Computed values

With Boltzmann transport with scattering in proportion to the density of states (r2SCAN's bands fitted to HSE06's, with spin-orbit coupling), we obtain for Cd2ScLaLi2Sb4 in No. 164 (temperature: 300, bands: hse06) a Seebeck coefficient α (no doping, 300 K, 1/τ ∝ DOS) of 148 μV/K.